Computed values

At the r2SCAN level, Y3Au2Si3 in Cmcm shows an elastic constant C44 of 49.0 GPa, an elastic constant C55 of 63.0 GPa and an elastic constant C66 of 72.0 GPa.

At the r2SCAN+rVV10 level, minyulite (KAl2(PO4)2(OH)·4H2O) shows an elastic constant C44 of 33.5 GPa, an elastic constant C55 of 36.7 GPa and an elastic constant C66 of 56.6 GPa.

At the r2SCAN level, ZrTi2PdN in P4/mmm shows an elastic constant C11 of 348 GPa, an elastic constant C12 of 106 GPa, an elastic constant C13 of 99.3 GPa, an elastic constant C33 of 354 GPa, an elastic constant C44 of 78.9 GPa and an elastic constant C66 of 68.4 GPa.

At the r2SCAN level, La3Ni2Al3 in Cmcm shows an elastic constant C11 of 91.0 GPa, an elastic constant C12 of 61.4 GPa, an elastic constant C13 of 47.0 GPa, an elastic constant C22 of 51.3 GPa, an elastic constant C23 of 45.3 GPa and an elastic constant C33 of 98.1 GPa.

According to r2SCAN+rVV10, Mn2CrSe6 in C2/m has an elastic constant C44 of 23.0 GPa, an elastic constant C55 of 20.5 GPa, an elastic constant C66 of 16.5 GPa, an elastic constant C15 of 10.9 GPa, an elastic constant C25 of 2.0 GPa and an elastic constant C35 of 16.1 GPa.

At the r2SCAN level, K2Ti4O9 in C2/m shows an elastic constant C46 of -7.9 GPa.

At the r2SCAN+rVV10 level, Ag2SnSbTe4 in P2/m shows an elastic constant C46 of 8.8 GPa.

At the r2SCAN level, Y2CoSi2 in C2/m shows an elastic constant C46 of 4.3 GPa.